Computed values

DFT (r2SCAN) run on In2SnO5 [Cmcm] finished: conventional cell volume (Z = 4) = 452.5 Å³, volume per atom = 14.14 Å³
DFT (PBEsol) run on calcite CCaO₃ finished: conventional cell volume (hexagonal axes, Z = 6) = 365.9 Å³
SevenNet-0 (machine-learned potential) run on monoclinic zirconium tungsten titanium carbide ZrW₂TiC₄ [No. 12] finished: conventional cell volume = 176.0 Å³, number of formula units Z = 2
rigid-ion Morse (force field) run on Zr3GeO8 [I-42m] finished: conventional cell volume (24 atoms) = 265.9 Å³
rev-vdW-DF2 run on trigonal hafnium tantalum selenide HfTaSe₄ [No. 164] finished: conventional cell volume (6 atoms) = 139.3 Å³, volume per atom = 23.22 Å³
r²SCAN+U run on monoclinic Ge₂MnO₆Sr [No. 15] finished: conventional cell volume (40 atoms) = 523.6 Å³
DFT (PBE) run on LuAlSi [Cmcm] finished: conventional cell volume = 223.2 Å³, number of atoms in the cell = 12, volume per atom = 18.60 Å³
DFT (PBEsol) run on tetragonal Bi₂CdSi [No. 122] finished: conventional cell volume (Z = 4) = 528.2 Å³, volume per atom = 33.02 Å³
PET-OMat-S (machine-learned potential) run on monoclinic Hf-Zr-Ni compound Hf₃ZrNi₆ [No. 8] finished: conventional cell volume (20 atoms) = 302.3 Å³
DFT (r2SCAN) run on GaB4As3PSb [P1] finished: conventional cell volume (Z = 1) = 156.4 Å³, volume per atom = 15.64 Å³
DFT (r2SCAN) run on tetragonal lanthanum copper silicide LaCu₂Si₂ [No. 139] finished: conventional cell volume = 171.9 Å³, number of formula units Z = 2
PET-OMat-S+D3(BJ) (machine-learned potential) run on Al4SeS3 [P3m1] finished: conventional cell volume = 177.4 Å³, number of formula units Z = 1